Simulation summary

Crystal; Symmetry; Case; Method; Result
SnP₂S₆; R3, rhombohedral; at the r2SCAN+rVV10 geometry; HSE06 with spin-orbit coupling; calculated min. direct gap 2.36 eV
NbFeRuZn; I-4m2, tetragonal; -; r2SCAN; "wavelength at the reflectance minimum 540 nm; minimum reflectance of the dip 52 %"
La3AgN; Cmcm; -; r2SCAN+rVV10; formation energy -0.74 eV/atom
Ca₂PdGa₁₂; P4/mmm, tetragonal; -; r2SCAN; "imaginary part of the interband dielectric function at 3 eV 19; imaginary part of the interband dielectric function at 5 eV 5.7"